Calculated properties

Q: What does DFT (LDA) give for Cr3Co3Ir2 [P-6m2]?
A: The volume of the unit cell is 89.18 Å³ and the number of atoms in the cell is 8.

Task: estimate the DFT-r2SCAN result for Ta4W [R-3m].
Answer: volume of the unit cell (hexagonal axes, Z = 3) 263.2 Å³

Q: What does DFT (LDA) give for lead [Fm-3m]?
A: The unit cell volume is 115.7 Å³ and the number of atoms in the cell is 4.

Q: What does RPBE give for cesium silver indium chloride double perovskite [Fm-3m]?
A: The unit cell volume (Z = 4) is 1326 Å³.